DFT results

CoAlSi2 (cobalt aluminum silicide) [No. 119] by r²SCAN -> D_calc 4.15 g cm⁻³, cohesive energy (E_coh) 4.66 eV atom⁻¹, total DOS at the Fermi energy 0.42 per eV per atom
Cs2RbYF6 (cesium rubidium yttrium fluoride) [No. 15] by r²SCAN -> D_calc 3.81 g cm⁻³, E_hull (compound itself excluded from the hull) 18 meV per atom, cohesive energy (E_coh) 4.70 eV atom⁻¹